{"formula": "MnV2(PO4)3", "sg": "C2/c", "xc": "r2SCAN+U", "volume per atom [Å3/atom]": 12.2}
{"formula": "K4CrS4", "sg": "P42/nmc", "xc": "r2SCAN+rVV10", "closest Cr–S contact distance [Å]": 2.19, "closest K–S contact distance [Å]": 3.20}
{"formula": "AgPdBF6", "sg": "#1", "xc": "r²SCAN", "CBM effective mass [m_e]": 13.00}
{"formula": "orthorhombic Cr3C(010) on tetragonal TiAl(101)", "xc": "r2SCAN+rVV10", "interfacial work of separation [J/m^2]": 4.99, "shortest nearest-neighbor distance across the interface [Å]": 2.42, "contact potential difference Φ(Cr3C) − Φ(TiAl) [eV]": -0.04}